First-principles data

Within MACE-MPA-0 (machine-learned potential), Hg1 Sb4 Sn2 Zn1 (Ama2) is found to have a unit cell volume of 1092 Å³ and a number of formula units Z of 4.
Ag7 Ba4 Cu1 (Fmm2) was studied in DFT-r2SCAN, where its conventional cell volume equals 1399 Å³, its number of atoms in the cell equals 48 and its volume per atom equals 29.14 Å³.
calcium selenite (P21/c) was studied in DFT-PBE, where its unit cell volume (Z = 4) equals 305.0 Å³.
Bi7PS12 (Pm) was studied in rev-vdW-DF2, where its conventional cell volume (Z = 1) equals 491.5 Å³.
Be3 Cu2 Pd1 (P-3m1) was studied in DFT-r2SCAN, where its volume of the unit cell (Z = 1) equals 61.08 Å³.
Within r2SCAN+rVV10, Br4 Cs4 Fr1 H1 (I4/m) is found to have a cell volume V (20 atoms) of 898.8 Å³.
Within DFT-PBEsol, Al3 Ga1 Mg2 O8 (Cm) is found to have a unit cell volume of 246.2 Å³ and a number of formula units Z of 2.
Within rSCAN, La1 Ru1 (P63/mmc) is found to have a volume of the conventional unit cell (4 atoms) of 101.8 Å³ and a volume per atom of 25.44 Å³.
Within PET-MAD-S 1.6+D3(BJ) (machine-learned potential), 3R-Lu2CCl2 is found to have a unit cell volume (hexagonal axes, 15 atoms) of 300.4 Å³.
Li2O (P42/mnm) was studied in DFT-r2SCAN, where its cell volume V equals 55.98 Å³ and its number of atoms in the cell equals 6.
Within DFT (LDA), Ba1 Cd1 O2 (P4/mmm) is found to have a cell volume V (Z = 1) of 66.21 Å³ and a volume per atom of 16.55 Å³.
Within SevenNet-l3i5 (machine-learned potential), In1 Ni1 Sb1 Zn1 (P3m1) is found to have a unit cell volume of 79.71 Å³ and a number of atoms in the cell of 4.
Within SevenNet-0 (machine-learned potential), Ag1 Li2 P1 S2 Se2 (Fmm2) is found to have a volume of the unit cell of 718.5 Å³ and a number of atoms in the cell of 32.
Within PET-OMat-S (machine-learned potential), CdMnS2 (Cm) is found to have a volume of the conventional unit cell of 192.7 Å³ and a number of formula units Z of 2.
CdSiPBi (I212121) was studied in DFT-PBEsol, where its unit cell volume equals 418.4 Å³ and its number of atoms in the cell equals 16.
Cs1 Cu3 O1 Te1 (P3m1) was studied in DFT-r2SCAN, where its unit-cell volume equals 162.1 Å³ and its number of formula units Z equals 1.
Within DFT-r2SCAN, Hf3ZrN (Cm) is found to have a unit-cell volume (20 atoms) of 376.4 Å³ and a volume per atom of 18.82 Å³.
Within r2SCAN+rVV10, As1 Na1 Te2 (Pc) is found to have a conventional cell volume (Z = 2) of 241.1 Å³.
Cu2 Ta1 W1 (Pm) was studied in EAM (force field), where its cell volume (4 atoms) equals 59.12 Å³.
Within DFT-PBEsol, Ga1 In1 Se2 (Pmn21) is found to have a volume of the conventional unit cell of 188.4 Å³ and a number of formula units Z of 2.
Ga1 Mo1 O2 (P2/c) was studied in DFT-r2SCAN, where its volume of the conventional unit cell equals 92.00 Å³ and its number of atoms in the cell equals 8.
Cd1 Hg1 Se1 Te1 (R3m) was studied in DFT-PBE, where its volume of the unit cell (hexagonal axes, 12 atoms) equals 399.9 Å³ and its volume per atom equals 33.33 Å³.
Co1 Ge1 V1 (F-43m) was studied in DFT (LDA), where its unit cell volume (12 atoms) equals 157.8 Å³ and its volume per atom equals 13.15 Å³.
Cd2 Hg2 Mg1 Se5 (C2) was studied in PET-MAD-S 1.6 (machine-learned potential), where its volume of the unit cell (40 atoms) equals 1147 Å³.